crystal  space group  case  theory  remark  result
zircon-type AsO4Y  I41/amd  Si substituting for As (SiAs)  r2SCAN with HSE06 band edges  further charges may be stable  300 K emission peak width (FWHM) for capture of a CBM electron by the 0 charge state 0.73 eV
cristobalite-like BO4P  -  interstitial Cu (Cu_i)  r2SCAN with HSE06 band edges  further charges may be stable  PL band width W(300 K) for hole capture by the -1 state 0.86 eV
1T-HfS2  P-3m1  W substituting for Hf (WHf)  HSE06  -  PL band width W(300 K) for hole capture by the -1 state 0.36 eV
ordered Hf0.5Zr0.5O2  Cmmm  Al substituting for Zr (AlZr)  DD-RSH-CAM  -  300 K emission peak width (FWHM) for capture of a CBM electron by the 0 charge state 0.81 eV
ordered Mg0.5Cd0.5Se  P-4m2  Li substituting for Cd (LiCd)  r2SCAN+rVV10 with HSE06 band edges  further charges may be stable  300 K emission peak width (FWHM) for capture of a CBM electron by the 0 charge state 0.45 eV
N5Si3Y  P212121  C substituting for N (CN), at (0.23, 0.15, 0.98), Wyckoff 4a  r2SCAN with HSE06 band edges  -  300 K emission peak width (FWHM) for capture of a CBM electron by the 0 charge state 0.71 eV
BrGaPo  P21/c  native Po interstitial (Po_i)  r2SCAN+rVV10 with HSE06 band edges  further charges may be stable  300 K emission peak width (FWHM) for capture of a CBM electron by the +2 charge state 0.36 eV
rhombohedral BaTiO3  R3m  Cu on Ti's site  r2SCAN with HSE06 band edges  further charges may be stable  300 K emission peak width (FWHM) for capture of a CBM electron by the -1 charge state 0.58 eV
K2O3Ti  Cmcm  Al substituting for Ti (AlTi)  r2SCAN with HSE06 band edges  -  300 K emission peak width (FWHM) for capture of a CBM electron by the 0 charge state 0.71 eV
PRuSe  P21/c  Se monovacancy (VSe)  r2SCAN with HSE06 band edges  -  PL band width W(300 K) for hole capture by the 0 state 0.23 eV
BeCN2  I-42d  Be monovacancy (VBe)  r2SCAN with HSE06 band edges  -  300 K emission peak width (FWHM) for capture of a CBM electron by the -1 charge state 0.63 eV
AlF3  P4/nmm  interstitial H (H_i)  r2SCAN with HSE06 band edges  -  PL band width W(300 K) for hole capture by the -1 state 1.24 eV
wurtzite AlN  P63mc  Al monovacancy (VAl)  r2SCAN with HSE06 band edges  -  300 K emission peak width (FWHM) for capture of a CBM electron by the -2 charge state 0.57 eV
Br2LaS2Sb  P21/c  S monovacancy (VS), on the 4e position, fractional coordinates 0.16, 0.07, 0.81  r2SCAN+rVV10 with HSE06 band edges  further charges may be stable  300 K emission peak width (FWHM) for capture of a CBM electron by the +1 charge state 0.47 eV
CaO4Sc2  Fd-3m  Ca on the Sc site (CaSc)  r2SCAN with HSE06 band edges  further charges may be stable  300 K emission peak width (FWHM) for capture of a CBM electron by the 0 charge state 0.62 eV
CuLa3Se7Si  P63  Cr substituting for Cu (CrCu)  r2SCAN+rVV10 with HSE06 band edges  -  300 K emission peak width (FWHM) for capture of a CBM electron by the +2 charge state 0.38 eV
CdHgMg2Se4  I-42m  Li substituting for Hg (LiHg)  r2SCAN+rVV10 with HSE06 band edges  further charges may be stable  300 K emission peak width (FWHM) for capture of a CBM electron by the 0 charge state 0.44 eV
Mg3O6Te  R-3  O monovacancy (VO), Wyckoff position 18f (0.03, 0.2, 0.4)  r2SCAN with HSE06 band edges  further charges may be stable  PL band width W(300 K) for hole capture by the 0 state 0.68 eV
β-BrNZr  -  N monovacancy (VN)  r2SCAN+rVV10 with HSE06 band edges  further charges may be stable  300 K emission peak width (FWHM) for capture of a CBM electron by the +2 charge state 0.39 eV
CaO6Sc2Ti  R3  Sc on the Ca site (ScCa)  r2SCAN with HSE06 band edges  further charges may be stable; Its formation energy is below zero at every Fermi level, so either the crystal takes up this defect in bulk, or a competing phase that would limit it isn't listed  PL band width W(300 K) for hole capture by the 0 state 0.65 eV
KNaNdTaO5  P4/nmm  Mn on Ta's site  r2SCAN with HSE06 band edges  further charges may be stable  300 K emission peak width (FWHM) for capture of a CBM electron by the 0 charge state 0.73 eV
Ba3Bi2O16P4  C2/c  F substituting for O (FO), Wyckoff position 8f (0.07, 0.09, 0.05)  r2SCAN with HSE06 band edges  -  PL band width W(300 K) for hole capture by the 0 state 0.75 eV
Bi6O18TeTi3  P1  Sn substituting for Bi (SnBi), at (0, 0, 0), Wyckoff 1a  r2SCAN with HSE06 band edges  -  PL band width W(300 K) for hole capture by the -1 state 0.58 eV
Be2GeP4Sn  I-4  Ge monovacancy (VGe)  r2SCAN with HSE06 band edges  further charges may be stable  300 K emission peak width (FWHM) for capture of a CBM electron by the +1 charge state 0.30 eV